{"formula": "B2 AlNi", "sg": "Pm-3m, #221", "xc": "DFT (PBEsol)", "volume of the unit cell [Å³]": 23.47, "number of atoms in the cell": 2, "volume per atom [Å³]": 11.73}
{"formula": "antiperovskite AuK3O", "xc": "r2SCAN meta-GGA", "unit cell volume [Å³]": 142.9, "number of formula units Z": 1, "volume per atom [Å³]": 28.59}
{"formula": "monoclinic Al3AsP2", "sg": "C2/m, #12", "xc": "PET-OMAD-S (machine-learned potential)", "volume of the conventional unit cell [Å³]": 525.3, "number of formula units Z": 4}
{"formula": "hexagonal Ca5Pb3", "sg": "P6_3/mcm, #193", "xc": "r2SCAN+rVV10", "volume of the unit cell [Å³]": 521.9, "number of formula units Z": 2}
{"formula": "hexagonal Co6ErGe6", "sg": "P6/mmm, #191", "xc": "r2SCAN meta-GGA", "unit cell volume (13 atoms) [Å³]": 171.9}
{"formula": "monoclinic Ge2RuY2", "sg": "C2/m, #12", "xc": "DFT-LDA", "unit cell volume (Z = 4) [Å³]": 391.2}
{"formula": "orthorhombic OS3Ti2", "sg": "Amm2, #38", "xc": "DFT-LDA", "cell volume V (Z = 2) [Å³]": 188.7}
{"formula": "monoclinic C6H6INO", "sg": "P2_1, #4", "xc": "rVV10", "volume of the conventional unit cell [Å³]": 339.6, "number of atoms in the cell": 30}
{"formula": "orthorhombic GeMn2Te2V", "sg": "Cmcm, #63", "xc": "r2SCAN+rVV10", "cell volume [Å³]": 504.2, "number of atoms in the cell": 24}
{"formula": "La3ScAs4Te4", "sg": "Pm", "xc": "MACE-MPA-0 (machine-learned potential)", "unit-cell volume (12 atoms) [Å³]": 329.5}
{"formula": "orthorhombic HfO6V2", "sg": "Pbcn, #60", "xc": "r2SCAN+U", "cell volume [Å³]": 367.2, "number of atoms in the cell": 36, "volume per atom [Å³]": 10.20}
{"formula": "PtSeTe", "sg": "C2/m", "xc": "BEEF-vdW", "volume of the conventional unit cell (12 atoms) [Å³]": 304.9}